We ran r2SCAN meta-GGA on Nb5Ru [P4/mmm] (+2% biaxial strain in the (001) plane, other dimensions held) and found that its calculated VBM–CBM gap is 0.00 eV.
When ErPdTl [P-62m] is calculated with r2SCAN meta-GGA, the Re(ε) at 633 nm is 3.3 and the imaginary permittivity ε″ at 633 nm is 19.
When lutetium replacing hafnium complexed with niobium replacing hafnium in monoclinic hafnium oxide [P21/c] is calculated with PBE0, the complex binding energy (Lu_{Hf}⁰ + Nb_{Hf}⁺ ⇌ (Lu_{Hf}-Nb_{Hf})⁺, positive = bound) is 0.12 eV, the complex binding energy (Lu_{Hf}⁻ + Nb_{Hf}⁺ ⇌ (Lu_{Hf}-Nb_{Hf})⁰, positive = bound) is 0.33 eV, the complex binding energy (Lu_{Hf}⁻ + Nb_{Hf}⁰ ⇌ (Lu_{Hf}-Nb_{Hf})⁻, positive = bound) is 0.06 eV and the complex binding energy (Lu_{Hf}⁻ + Nb_{Hf}⁻ ⇌ (Lu_{Hf}-Nb_{Hf})²⁻, positive = bound) is -0.18 eV.
We ran TM on Li2Hg2PSb [R3m] (on the lattice of Li2Cd2PSb) (remark: doubtful: the cell isn't fully relaxed) and found that its N(E) within ~0.2 eV of E_F is 0.071 states/eV per atom.
When actinium scandium vanadium oxide (Ac2ScVO6) [P21/c] is calculated with r2SCAN+U, the V 3d electron count per atom (filled states) is 3.1, the normalized first moment of the occupied V 3d projected density of states about the VBM is -2.25 eV, the O 2p electron count per atom (filled states) is 4.8 and the normalized first moment of the occupied O 2p projected density of states about the VBM is -3.73 eV.
When the Pt-Cu-Au compound Pt2Cu3Au3 [P2/m] (1 + 1 superlattice) is calculated with r2SCAN meta-GGA, the mean nearest-neighbour (NN) distance of gold for a coordination number of 12 is 2.761 Å and the mean nearest-neighbour (NN) distance of copper for a coordination number of 12 is 2.752 Å.
When a monoclinic CuAl (001)/hexagonal K3P (10-10) stack is calculated with r2SCAN+rVV10, the shortest film–substrate distance is 2.22 Å and the potential step due to the interface dipole is 2.64 eV.
When Na2Tl3I3Br2 [I4/mmm] is calculated with r2SCAN shifted to the HSE06 gap with spin–orbit coupling, the n_∞ is 2.14, the high-frequency dielectric constant is 4.57, the n(589 nm) is 2.32, the Δn(λ → ∞) is 0.077, the birefringence at a wavelength of 589 nm is 0.146 and the lowest photon energy with direct absorption coefficient α_dir ≥ 1 μm⁻¹ is 2.59 eV.
We ran r2SCAN+U shifted to the HSE06 gap on Na3FeO4 [P2/c] and found that its real part of the refractive index at 589 nm with the electric field 7° off the a axis is 2.42, its index of refraction for b-polarized light (589 nm) is 2.69 and its refractive index (589 nm, nearly ⊥ ab plane) is 2.96.
When monazite-type praseodymium phosphate (at 300 K) is calculated with r2SCAN meta-GGA, the frequency at 50% cumulative lattice thermal conductivity for 100 nm grains is 70 cm-1 and the frequency at 90% cumulative lattice thermal conductivity for 100 nm grains is 225 cm-1.
We ran r2SCAN meta-GGA on PrTa3O9 [P21/m] and found that its DOS effective mass m_d* of the conduction band is 1.1 m0, its effective density of states at the conduction band edge at room temperature is 2.8e+19 cm^-3, its splitting between the lowest and second-lowest conduction bands is 0.15 eV, its hole effective mass is 4.3 m0, its hole density-of-states effective mass is 11 m0 and its effective density of states for holes at room temperature is 9.1e+20 cm^-3.
We ran r2SCAN+rVV10 on La8Ge3Se5 [R-3m] and found that its atomic volume is 29.3 Å^3/atom.